Calculated properties

formula  space group  theory  result
rock-salt InAs  Fm-3m  PW91  volume of the unit cell 194.5 Å³; number of atoms in the cell 8
MoC (molybdenum monocarbide)  P6_3/mmc, no. 194  DFT-r2SCAN  volume of the unit cell 41.96 Å³; number of formula units Z 2
MgZnO2  R3m, no. 160  PET-OMat-S (machine-learned potential)  volume of the unit cell (hexagonal axes) 295.9 Å³; number of formula units Z 6; volume per atom 12.33 Å³
BiScTe3  R3m, no. 160  DFT-r2SCAN  volume of the unit cell (hexagonal axes, Z = 3) 501.0 Å³; volume per atom 33.40 Å³
AlIn3O4  Amm2  SevenNet-l3i5 (machine-learned potential)  volume of the unit cell 284.5 Å³; number of formula units Z 2
Mg2CdZn3O6  P3m1, no. 156  PBEsol+D3  volume of the unit cell (12 atoms) 119.6 Å³
Mn3FeV2F12  P-1, no. 2  r2SCAN+U  volume of the unit cell 455.0 Å³; number of atoms in the cell 36
HfTiO4  I-4m2  DFT-PBEsol  volume of the unit cell (12 atoms) 150.2 Å³